## YTh<sub>3</sub>Cr<sub>8</sub>Al<sub>6</sub>C<sub>6</sub> (space group Cm, #8)
GGA-PBEsol results
unit-cell volume: 671.5 Å³
number of formula units Z: 2

## Ge<sub>8</sub>S<sub>3</sub>Se<sub>5</sub> (space group C2/m, #12)
r²SCAN results
volume of the unit cell: 677.2 Å³
number of atoms in the cell: 32

## YWN<sub>3</sub> (space group Pna2<sub>1</sub>, #33)
r²SCAN results
unit cell volume (20 atoms): 240.8 Å³

## Rh2SbTe6 (space group R-3)
r2SCAN+rVV10 results
unit cell volume (hexagonal axes, Z = 3): 708.2 Å³

## MgHg3S4 (space group C2/m)
SG4 results
unit cell volume: 328.7 Å³
number of formula units Z: 2

## MgGaAlO4 (space group Imma)
r²SCAN results
unit cell volume: 269.9 Å³
number of formula units Z: 4
volume per atom: 9.640 Å³

## chalcopyrite CuGaS<sub>2</sub>
r2SCAN+rVV10 results
conventional cell volume: 294.1 Å³
number of formula units Z: 4
volume per atom: 18.38 Å³

## Al<sub>8</sub>As<sub>7</sub>P (space group F-43m, #216)
r2SCAN+rVV10 results
cell volume V: 1436 Å³
number of formula units Z: 4

## BaSrPtZn (space group R3m, #160)
r2SCAN+D3(BJ)-ATM results
cell volume (hexagonal axes): 416.0 Å³
number of formula units Z: 3
volume per atom: 34.66 Å³

## Ge4Sn2STe5 (space group P3m1)
LDA results
volume of the unit cell (12 atoms): 315.3 Å³

## cubic perovskite SrNbO<sub>3</sub> (space group Pm-3m, #221)
revTPSS results
conventional cell volume (Z = 1): 66.33 Å³
volume per atom: 13.27 Å³

## In<sub>3</sub>GaO<sub>6</sub> (space group R3, #146)
GGA-PBE results
unit cell volume (hexagonal axes): 376.7 Å³
number of formula units Z: 3

## LiIrGa2 (space group Fm-3m)
GGA-PBEsol results
cell volume V: 217.8 Å³
number of formula units Z: 4

## InNbO<sub>4</sub> (space group F-43m, #216)
SCAN+rVV10 results
conventional cell volume: 700.6 Å³
number of atoms in the cell: 24
volume per atom: 29.19 Å³

## PdGeTe (space group Pmn2<sub>1</sub>, #31)
GGA-PBEsol results
volume of the conventional unit cell (6 atoms): 127.6 Å³

## Cs<sub>2</sub>Np<sub>2</sub>PuTe<sub>6</sub> (space group C2/m, #12)
r2SCAN+rVV10 results
volume of the unit cell: 944.0 Å³
number of atoms in the cell: 22

## Zr<sub>2</sub>TcIn (space group P4/mmm, #123)
r²SCAN results
cell volume V (4 atoms): 79.76 Å³

## CdHg3Se3S (space group R3m)
GGA-PBEsol results
volume of the conventional unit cell (hexagonal axes): 669.8 Å³
number of atoms in the cell: 24
volume per atom: 27.91 Å³

## Hf<sub>3</sub>TiBi<sub>4</sub> (space group Pmmn, #59)
rVV10 results
conventional cell volume: 436.3 Å³
number of atoms in the cell: 16

## Li6Mo2O9 (space group R-3m)
r²SCAN results
cell volume V (hexagonal axes, 51 atoms): 677.3 Å³
volume per atom: 13.28 Å³

## rhombohedral NaAsP₂S₆ (space group R3, no. 146)
r²SCAN results
unit cell volume (hexagonal axes): 695.7 Å³
number of atoms in the cell: 30
volume per atom: 23.19 Å³

## Pb<sub>2</sub>HgSnSe<sub>4</sub> (space group P2/m, #10)
rVV10 results
conventional cell volume: 229.5 Å³
number of formula units Z: 1

## Mn2CrCo (space group Pmm2)
MEAM (force field) results
cell volume V: 47.31 Å³
number of formula units Z: 1
volume per atom: 11.83 Å³

## Sr<sub>2</sub>UNiO<sub>6</sub> (space group Fm-3m, #225)
GGA-PBEsol results
volume of the conventional unit cell (40 atoms): 532.7 Å³
volume per atom: 13.32 Å³